First-principles data

DFT-r2SCAN run on rhombohedral TiIn2ZnO6 (R3) finished: largest longitudinal component of the piezoelectric stress tensor in any direction = 3.81 C m⁻², maximum longitudinal piezoelectric coefficient d_33* = 22.9 pC/N, largest shear component of the piezoelectric strain tensor = 37.9 pC/N, absolute value of the hydrostatic piezoelectric modulus d_h = 26.9 pC/N, piezoelectric voltage constant g_33 maximized over crystal orientation = 93.5 mV m/N, maximum thickness-mode electromechanical coupling coefficient k_t² = 26.9 %
r2SCAN with HSE06 band edges run on beta-magnesium molybdate (C2/m), interstitial Mo finished: number of unpaired electrons per defect of charge -1 = 1
DFT-r2SCAN run on orthorhombic In2Pd5Ca (Immm) finished: Ca 3d PDOS at E_F (states/eV/Ca atom) = 0.19, Pd 4d PDOS at E_F (states/eV/Pd atom) = 0.17, In 5s PDOS at E_F (states/eV/In atom) = 0.062, In 5p PDOS at E_F (states/eV/In atom) = 0.45
DFT-r2SCAN run on Ca4Ag2Ge (R-3m) finished: real dielectric function ε_1(633 nm) = -6.7, dielectric loss factor ε″ at 633 nm wavelength = 17
DFT-r2SCAN run on CaGeO3 wollastonite (P-1), at 300 K finished: median free path ℓ of the phonons that carry heat = 45 nm, κ-weighted median phonon speed = 3.2 km s⁻¹, median heat-carrier lifetime = 10 ps
r2SCAN+rVV10 run on Pd3Sn (110) (Pm-3m)/CoGa (110) (Pm-3m) interface finished: ideal work of separation (W_sep) = 3.22 J/m², shortest distance across the interface = 2.59 Å, interfacial contact potential = -0.701 eV
DFT-r2SCAN run on tetragonal Rh2NbMg (I4/mmm) finished: number of 4d electrons per niobium atom in filled states = 4.2, band center ε_4d − E_F of occupied Nb states = -3.29 eV, number of 4d electrons per rhodium atom in filled states = 8.4, band center ε_4d − E_F of occupied Rh states = -3.24 eV
AMSET without the carriers' screening of phonons (r2SCAN's bands fitted to HSE06's, with spin-orbit coupling) run on trigonal Ge4SbTe4 (P3m1), temperature: 300, bands: hse06, carriers: electrons, doping: 19 finished: n-type carrier mobility at 300 K computed with AMSET = 526 cm²/(V s), electron drift mobility along the second-best axis at T = 300 K from AMSET = 364 cm²/(V s), fraction of electron scattering due to polar phonons in the pure crystal at 300 K = 65 %, inverse electron lifetime due to polar phonons in the impurity-free crystal at 300 K = 12.5 per ps, μ_e (n = 10¹⁹ cm⁻³, 300 K, AMSET) = 424 cm²/(V s), electrical conductivity at an electron concentration of 10¹⁹ cm⁻³ and 300 K (AMSET) = 679 S/cm
DFT-r2SCAN run on tetragonal Ga3IrNi2 (P4/mmm) finished: average Bader volume of Ni = 12.1 Å³, average Bader volume of Ir = 17.9 Å³, average Bader volume of Ga = 11.2 Å³
DFT-r2SCAN run on orthorhombic RuZr2Sc (Immm) finished: Im ε_inter at ħω = 3 eV = 17, Im ε_inter at ħω = 5 eV = 11
DFT-r2SCAN run on tetragonal AlScLa2O (P4/mmm) finished: compression modulus = 73 GPa
DFT-r2SCAN run on Mn2Rh3Zn (Cmmm) finished: mean Bader charge on manganese atoms = 0.84 e, mean Bader charge on rhodium atoms = -0.70 e, mean Bader charge on zinc atoms = 0.41 e